First-principles data

| Crystal | Method | Excess volume relative to the pure elements [%] | Formation energy [eV/atom] | Energy above the convex hull of competing phases [eV/atom] |
|---|---|---|---|---|
| In-doped PtGa2 (In on 4/14 Ga sites) | r2SCAN | -2.85 | -0.598 | 0.026 |